Simulation summary

According to r²SCAN+rVV10, YMgInTe3 (Cmcm) has a hole eff. mass (a direction) of 0.40 m0, a b-axis hole effective mass of 0.59 m0 and a m*h,∥c of 1.4 m0.
According to r2SCAN meta-GGA, SrAgPuS3 (Cmcm) has a hole eff. mass (a direction) of 0.41 m0, a b-axis hole effective mass of 1.9 m0 and a m*h,∥c of 3.2 m0.
According to r²SCAN+U+rVV10, Cs3CoCl7 (P21/c) has a hole band mass in a direction inclined at 8° to [100] of 4.8 m0, a hole effective mass at 8 degrees from the direction perpendicular to the ab plane of 5.7 m0 and a b-axis hole effective mass of 6.6 m0.
At the r²SCAN+rVV10 level, TlI3 (R-3m) shows a m* of holes parallel to the (001) plane of 2.2 m0 and a m*h,∥c of 0.28 m0.
According to r²SCAN+rVV10, Pb2AuI7 (P-1) has a hole eff. mass (12° from c) of 0.68 m0, a hole effective mass at 5° from the normal to the ac plane of 1.7 m0 and a hole band mass in a direction inclined at 17° to [100] of 3.7 m0.
According to r2SCAN meta-GGA, Sr2LaTa3O11 (Immm) has a b-axis hole effective mass of 1.2 m0, a m*h,∥c of 2.2 m0 and a hole eff. mass (a direction) of 20 m0.
According to r2SCAN meta-GGA, Na2In2TeS6 (C2/m) has a mh* (2° from a*) of 0.82 m0, a b-axis hole effective mass of 1.6 m0 and a hole eff. mass (2° from c) of 2.5 m0.
At the r2SCAN meta-GGA level, Y2SnF8 (C2/m) shows a hole eff. mass (a direction) of 4.7 m0, a b-axis hole effective mass of 4.7 m0 and a hole effective mass perpendicular to the ab plane of 20 m0.
According to r2SCAN meta-GGA, YbBiGeO5 (Pbca) has a hole eff. mass (a direction) of 12 m0.
According to r2SCAN meta-GGA, Sr2ScInS5 (Cmc21) has a m*h,∥c of 0.75 m0, a hole eff. mass (a direction) of 1.5 m0 and a b-axis hole effective mass of 2.3 m0.
At the r²SCAN+rVV10 level, BiGaSe3 (Ama2) shows a hole eff. mass (a direction) of 0.59 m0, a b-axis hole effective mass of 1.6 m0 and a m*h,∥c of 4.0 m0.
At the r²SCAN+rVV10 level, C20H24Cl4N2O4Pd (P-1) shows a hole mass along an axis tilted 14° from [111] of 3.2 m0, a hole mass along an axis tilted 17° from [11−1] of 7.7 m0 and a hole mass along an axis tilted 20° from [1−10] of 21 m0.
According to r²SCAN+rVV10, Cs3La2NpSe6 (C2/m) has a b-axis hole effective mass of 5.8 m0 and a hole band mass in a direction inclined at 8° to [100] of 13 m0.
At the r²SCAN+rVV10 level, RhPS4 (P-1) shows a hole eff. mass (a direction) of 0.64 m0, a hole effective mass at 6° from the normal to the ac plane of 4.2 m0 and a hole effective mass at 11 degrees from the direction perpendicular to the ab plane of 14 m0.
According to r2SCAN meta-GGA, TlSc5S8 (C2/m) has a b-axis hole effective mass of 0.45 m0, a mh* normal to the bc plane of 0.69 m0 and a m*h,∥c of 2.3 m0.
According to r²SCAN+rVV10, Tl3Er3PaS8 (R-3m) has a m*h,∥c of 23 m0.
At the r2SCAN meta-GGA level, Na2CoSe2 (Ibam) shows a m*h,∥c of 0.93 m0 and a hole eff. mass (a direction) of 1.8 m0.
At the r2SCAN meta-GGA level, Ti2Pd2GaSb (I-42d) shows a m* of holes parallel to the (001) plane of 1.5 m0 and a m*h,∥c of 1.5 m0.
At the r2SCAN meta-GGA level, Fe2SiS4 (Pnma) shows a b-axis hole effective mass of 6.1 m0, a m*h,∥c of 6.2 m0 and a hole eff. mass (a direction) of 17 m0.
At the r²SCAN+rVV10 level, Ba3TiAs4 (Pnma) shows a hole eff. mass (a direction) of 0.81 m0, a b-axis hole effective mass of 0.86 m0 and a m*h,∥c of 1.7 m0.
According to r2SCAN meta-GGA, BiCuHfS4 (Imma) has a m*h,∥c of 0.49 m0, a b-axis hole effective mass of 0.90 m0 and a hole eff. mass (a direction) of 1.1 m0.
According to r²SCAN+rVV10, K2ScUTe4 (P2/m) has a b-axis hole effective mass of 0.51 m0.
At the r²SCAN+U+rVV10 level, Tl2VBr4Cl2 (C2/m) shows a mh* (4° from a*) of 1.4 m0, a b-axis hole effective mass of 3.6 m0 and a hole eff. mass (4° from c) of 4.1 m0.
At the r²SCAN+rVV10 level, Rb2GdTmS4 (P-3m1) shows a m* of holes parallel to the (001) plane of 0.76 m0.